First-principles data

SrMgCuZn2 [No. 44]
functional: DFT (r2SCAN)
spectral extent of optical hyperbolicity: 0.00 eV
average interband ε₂ between 800 and 2500 nm: 35

Sc6As3Se2S [No. 12]
functional: DFT (r2SCAN)
spectral extent of optical hyperbolicity: 0.00 eV
average interband ε₂ between 800 and 2500 nm: 2.9

IrCuIn4 [No. 140]
functional: DFT (r2SCAN)
spectral extent of optical hyperbolicity: 0.00 eV
average interband ε₂ between 800 and 2500 nm: 42

AgSn [No. 11]
functional: DFT (r2SCAN)
spectral extent of optical hyperbolicity: 0.00 eV
average interband ε₂ between 800 and 2500 nm: 41

FeCo5 [No. 164]
functional: DFT (r2SCAN)
spectral extent of optical hyperbolicity: 0.00 eV
average interband ε₂ between 800 and 2500 nm: 19

Pt2AuGe4 [No. 166]
functional: DFT (r2SCAN)
spectral extent of optical hyperbolicity: 0.00 eV
average interband ε₂ between 800 and 2500 nm: 44

CrRh5Pd2 [No. 139]
functional: DFT (r2SCAN)
spectral extent of optical hyperbolicity: 0.00 eV
average interband ε₂ between 800 and 2500 nm: 80

Pd2Pt2Sn [No. 12]
functional: DFT (r2SCAN)
spectral extent of optical hyperbolicity: 0.00 eV
average interband ε₂ between 800 and 2500 nm: 34

La2PtAl3 [No. 166]
functional: DFT (r2SCAN)
spectral extent of optical hyperbolicity: 0.00 eV
average interband ε₂ between 800 and 2500 nm: 47

Co2NiCu [No. 99]
functional: DFT (r2SCAN)
spectral extent of optical hyperbolicity: 0.00 eV
average interband ε₂ between 800 and 2500 nm: 45

SrNiGa4 [No. 63]
functional: DFT (r2SCAN)
spectral extent of optical hyperbolicity: 0.00 eV
average interband ε₂ between 800 and 2500 nm: 50

Ca4RuAg [No. 15]
functional: DFT (r2SCAN)
spectral extent of optical hyperbolicity: 0.00 eV
average interband ε₂ between 800 and 2500 nm: 33

CaRh2Ga5 [No. 71]
functional: DFT (r2SCAN)
spectral extent of optical hyperbolicity: 0.00 eV
average interband ε₂ between 800 and 2500 nm: 37

Y2Au4ZnGa3 [P-4m2]
functional: DFT (r2SCAN)
spectral extent of optical hyperbolicity: 0.00 eV
average interband ε₂ between 800 and 2500 nm: 33

YPdCuGe2 [No. 119]
functional: DFT (r2SCAN)
spectral extent of optical hyperbolicity: 0.00 eV
average interband ε₂ between 800 and 2500 nm: 20

Sc3Ir2PdAl3 [No. 189]
functional: DFT (r2SCAN)
spectral extent of optical hyperbolicity: 0.00 eV
average interband ε₂ between 800 and 2500 nm: 43